Computed values

r2SCAN+rVV10 run on Co4HfNbSi4 in Cmmm, orthorhombic finished: cell volume = 254.7 Å³, number of formula units Z = 2
DFT (PBEsol) run on Sr2S3 in I4_1md, tetragonal finished: unit cell volume (20 atoms) = 482.9 Å³
r2SCAN meta-GGA run on V10Pb3Si3 in P-62m, hexagonal finished: cell volume = 248.4 Å³, number of atoms in the cell = 16, volume per atom = 15.53 Å³
DFT (PBEsol) run on Zr2Ru3NiSiGe2 in Pm, monoclinic finished: cell volume (9 atoms) = 136.0 Å³
rigid-ion Morse (force field) run on SrAl2ZrO6 in R32, rhombohedral finished: unit-cell volume (hexagonal axes) = 311.9 Å³, number of formula units Z = 3, volume per atom = 10.40 Å³
EAM (force field) run on Ni2Cu3Al in Pm, monoclinic finished: unit cell volume (12 atoms) = 147.1 Å³
r2SCAN+rVV10 run on MnSbO in P4/nmm, tetragonal finished: unit-cell volume (Z = 2) = 116.3 Å³
DFT (PBEsol) run on LaFeAl2O6 in Fm-3m, cubic (remark: not the ground state) finished: volume of the unit cell (40 atoms) = 406.0 Å³